Sn3LuEu4S12 (Pmc21) by r²SCAN => convex hull distance ΔE_hull 0.0 meV atom⁻¹, cohesive energy 4.48 eV per atom, Fermi-level density of states 0.81 per eV per atom, bare linear specific-heat coefficient γb 38.4 mJ/(mol K²), mass density 5.58 g/cc, energy of formation including the spin-orbit interaction -1.566 eV per atom [lab value: Sn3LuEu4S12 (orthorhombic): density = 5.595 g/cm³ (calculated from X-ray cell)]
MgZnTi2O6 (R3) by r²SCAN => CV at 50 K 16 J/(mol K), CV at 100 K 62 J/(mol K), CV at 200 K 142 J/(mol K), CV at 298 K 186 J/(mol K), CV at 600 K 230 J/(mol K), CV at 1000 K 242 J/(mol K)
Al7Pd4Ba3 (C2/m) by r²SCAN => convex hull distance ΔE_hull 103 meV atom⁻¹, cohesive energy 3.99 eV per atom, Fermi-level density of states 0.49 per eV per atom, bare linear specific-heat coefficient γb 16.2 mJ/(mol K²), mass density 5.31 g/cc
CaYRhGe2 (C2/m) by r²SCAN => convex hull distance ΔE_hull 49 meV atom⁻¹, cohesive energy 4.76 eV per atom, Fermi-level density of states 0.41 per eV per atom, bare linear specific-heat coefficient γb 4.80 mJ/(mol K²), mass density 5.97 g/cc
SnZn3Pd4Ba2 (P-4m2) by r²SCAN => convex hull distance ΔE_hull 108 meV atom⁻¹, cohesive energy 3.39 eV per atom, Fermi-level density of states 0.50 per eV per atom, bare linear specific-heat coefficient γb 11.9 mJ/(mol K²), mass density 7.72 g/cc, energy of formation including the spin-orbit interaction -0.571 eV per atom
CsNa3P4O12·4H2O (Imm2) by r²SCAN => CV at 50 K 106 J/(mol K), CV at 100 K 230 J/(mol K), CV at 200 K 387 J/(mol K), CV at 298 K 483 J/(mol K), CV at 600 K 624 J/(mol K), CV at 1000 K 694 J/(mol K)
Ru6HfSc5 (Immm) by r²SCAN => convex hull distance ΔE_hull 0.0 meV atom⁻¹, cohesive energy 5.99 eV per atom, Fermi-level density of states 0.63 per eV per atom, bare linear specific-heat coefficient γb 17.9 mJ/(mol K²), mass density 8.54 g/cc, energy of formation including the spin-orbit interaction -0.630 eV per atom
U3PaLi3S8 (R-3m) by r²SCAN => convex hull distance ΔE_hull 56 meV atom⁻¹, cohesive energy 5.16 eV per atom, Fermi-level density of states 0.19 per eV per atom, bare linear specific-heat coefficient γb 6.6 mJ/(mol K²), mass density 5.87 g/cc, energy of formation including the spin-orbit interaction -1.742 eV per atom
CaNb2F12 (C2) by r²SCAN+rVV10 => S_vib(50 K) 51 J/(mol K), S_vib(100 K) 138 J/(mol K), S_vib(200 K) 286 J/(mol K), S_vib(298 K) 400 J/(mol K), S_vib(600 K) 633 J/(mol K), S_vib(1000 K) 818 J/(mol K)
Sn3PtCa2 (Fmmm) by r²SCAN => convex hull distance ΔE_hull 111 meV atom⁻¹, cohesive energy 3.93 eV per atom, Fermi-level density of states 0.36 per eV per atom, bare linear specific-heat coefficient γb 5.10 mJ/(mol K²), mass density 6.48 g/cc, energy of formation including the spin-orbit interaction -0.653 eV per atom
LaCrTeO6 (P-31c) by r²SCAN+U => CV at 50 K 26.1 J/(mol K), CV at 100 K 63.9 J/(mol K), CV at 200 K 127.8 J/(mol K), CV at 298 K 165.6 J/(mol K), CV at 600 K 206.1 J/(mol K), CV at 1000 K 217.8 J/(mol K)
Ni12Co3Cr (P4/mmm) by r²SCAN => convex hull distance ΔE_hull 31 meV atom⁻¹, cohesive energy 4.57 eV per atom, Fermi-level density of states 1.06 per eV per atom, bare linear specific-heat coefficient γb 39.8 mJ/(mol K²), mass density 9.00 g/cc
Cr3WTi2C6 (C2/m), -1.5% uniaxial strain along [010] by PBEsol+DMFT => Sommerfeld coefficient 42.10 mJ/(mol K²)
Ti6CrRh5 (Cmmm) by r²SCAN => convex hull distance ΔE_hull 11 meV atom⁻¹, cohesive energy 5.60 eV per atom, Fermi-level density of states 0.88 per eV per atom, bare linear specific-heat coefficient γb 24.8 mJ/(mol K²), mass density 8.16 g/cc
HgSe (F-43m) by a learned potential, harmonic, on a structure that the potential relaxed and DFT didn't => upper-to-lower edge frequency ratio of the lowest phonon band gap (machine-learning potential, 1 if no gap) 1.31, EZP (ML potential) 20.0 meV atom⁻¹, MLIP vibrational entropy S_vib at 298 K 100.4 J/(mol K) [lab value: standard entropy = 100.9 J/(mol K) (298 K)]
Ni2ScP2 (P-3m1) by r²SCAN => softest optical mode frequency at q = 0 (negative if unstable) 144.6 cm⁻¹, mean linear expansion coefficient α at room temperature 10.56 ×10⁻⁶ K⁻¹, Grüneisen parameter at room temperature 1.713, Cp (300 K) 114.10 J/(mol K), S(298.15 K) 127.20 J/(mol K)
Mn3OF5 (P1) by r²SCAN+U => convex hull distance ΔE_hull 43 meV atom⁻¹, Fermi-level density of states 0.19 per eV per atom, bare linear specific-heat coefficient γb 4.14 mJ/(mol K²), mass density 4.12 g/cc
AgMnO3 (Im-3) by r²SCAN+U => convex hull distance ΔE_hull 66 meV atom⁻¹, Fermi-level density of states 0.19 per eV per atom, bare linear specific-heat coefficient γb 2.20 mJ/(mol K²), mass density 6.76 g/cc
Pd2Ni3 (R-3m) by r²SCAN => convex hull distance ΔE_hull 77 meV atom⁻¹, cohesive energy 4.37 eV per atom, Fermi-level density of states 0.77 per eV per atom, bare linear specific-heat coefficient γb 9.00 mJ/(mol K²), mass density 10.22 g/cc
Bi2Sr2O7 (Imma) by r²SCAN => S_vib(50 K) 25 J/(mol K), S_vib(100 K) 81 J/(mol K), S_vib(200 K) 186 J/(mol K), S_vib(298 K) 270 J/(mol K), S_vib(600 K) 441 J/(mol K), S_vib(1000 K) 576 J/(mol K)
LaIr2SnGe (P4/nmm) by r²SCAN => convex hull distance ΔE_hull 51 meV atom⁻¹, cohesive energy 5.81 eV per atom, Fermi-level density of states 0.59 per eV per atom, bare linear specific-heat coefficient γb 7.00 mJ/(mol K²), mass density 11.61 g/cc, energy of formation including the spin-orbit interaction -0.730 eV per atom
Nb3Co2Ge4 (C2/m) by PBEsol+DMFT => Sommerfeld coefficient 32.706 mJ/(mol K²)
IrNi (P4/nmm) by r²SCAN => convex hull distance ΔE_hull 70 meV atom⁻¹, cohesive energy 5.84 eV per atom, Fermi-level density of states 1.13 per eV per atom, bare linear specific-heat coefficient γb 5.34 mJ/(mol K²), mass density 16.61 g/cc, energy of formation including the spin-orbit interaction 0.044 eV per atom
Pt9Cu2Ag (P4/mmm) by r²SCAN => convex hull distance ΔE_hull 23 meV atom⁻¹, cohesive energy 5.24 eV per atom, Fermi-level density of states 0.76 per eV per atom, bare linear specific-heat coefficient γb 21.6 mJ/(mol K²), mass density 18.59 g/cc, energy of formation including the spin-orbit interaction -0.072 eV per atom